BiAsO4 (I41/a); AM05; unit cell volume 304.3 Å³; number of atoms in the cell 24